Computed values

Crystal & Space group & System & Functional & Remark & Result \\
\hline
LiCuFe4O8 & R3m & double counting: following, kelvin: 600 & PBEsol+DMFT at 600 K & - & percentage of magnetic-ion-derived states at the poorer edge of the DMFT gap E$_g$, reported as 0 if E$_g$ is zero or set by a wide band 0.0 % \\
SnS, doped with 10^19.45 cm⁻³ Na, grown at 420 °C with anion share 1 & - & - & VASP (PBEsol with hybrid band edges) & in holes, at the solubility limit & log10 of the doping limit per cubic centimeter 20.05 \\
CrB-type HfNi & - & - & DFT-r2SCAN & - & net magnetization 0.0 Bohr magnetons per atom \\
2H-WSSe & - & 2D form, 3L & r2SCAN+rVV10 & - & energy of cleavage 0.4 J/m2 \\